Compound; Symmetry; Method; Result
LiI; P4/nmm; HSE06+D3; "cell volume 112.4 Å³; number of formula units Z 2; volume per atom 28.11 Å³"
Ge2ScBi3Se4Te4; Pmm2; MACE-MPA-0 (machine-learned potential); "unit cell volume 431.1 Å³; number of atoms in the cell 14"
TiO2; P6222; PBE; unit cell volume (9 atoms) 181.1 Å³
Ba2FeScO6; P63mc; r2SCAN+U; "cell volume 275.8 Å³; number of atoms in the cell 20"
BaCdTiSe4; P4/nbm; LDA; "unit cell volume 408.3 Å³; number of atoms in the cell 14"
rock-salt RbCl; Fm-3m; PBE; cell volume V (Z = 4) 300.4 Å³
ordered W0.25Mo0.75N; Cmm2; r2SCAN; unit cell volume (16 atoms) 161.7 Å³
SrPbTi2O6; I4mm; MACE-MPA-0 (machine-learned potential); "unit cell volume 254.4 Å³; number of atoms in the cell 20; volume per atom 12.72 Å³"
CuGaGeSiP4; Pc; SCAN; "unit cell volume 300.2 Å³; number of formula units Z 2; volume per atom 18.76 Å³"
TiTaNb2C4; P4/mmm; PBEsol; "unit cell volume 85.98 Å³; number of atoms in the cell 8"
TlVF3; P63mc; r2SCAN+U; "conventional cell volume 171.1 Å³; number of atoms in the cell 10"
GaAlO3; Pm-3m; PBE; volume of the unit cell (5 atoms) 49.59 Å³